Formula	Space group	Functional	Remark	Total magnetic moment per formula unit [μB]
Co₄Pd₃Pt₂Ni₄	Cm, No. 8	DFT-r2SCAN	another spin order may be lower	12.75